Computed values

orthorhombic As$_{2}$Ga$_{5}$PS$_{3}$ in Pmm2
functional: DFT-r2SCAN
remark: signs depend on the cell's orientation
second-harmonic coefficient (d31): 34.7 pm/V
second-harmonic coefficient (d32): -33.3 pm/V
second-harmonic coefficient (d33): 3.65 pm/V

tetragonal Ca$_{2}$Ge$_{7}$O$_{16}$ in P$\bar{4}$b2
functional: DFT-r2SCAN
remark: signs depend on the cell's orientation
second-harmonic coefficient (d31): -0.29 pm/V

Al2SbP in I-42d
functional: DFT-r2SCAN
remark: signs depend on the cell's orientation
second-harmonic coefficient (d14): -28.9 pm/V

orthorhombic AsRuSb in Pmn2$_{1}$
functional: DFT-r2SCAN
remark: signs depend on the cell's orientation
second-harmonic coefficient (d33): 225 pm/V
second-harmonic coefficient (d31): 120 pm/V
second-harmonic coefficient (d32): 40.4 pm/V

monoclinic BaO$_{9}$S$_{3}$ in P2$_{1}$
functional: DFT-r2SCAN
remark: signs depend on the cell's orientation
second-harmonic coefficient (d22): -1.66 pm/V
second-harmonic coefficient (d23): 0.73 pm/V
second-harmonic coefficient (d16): -0.66 pm/V
second-harmonic coefficient (d14): 0.01 pm/V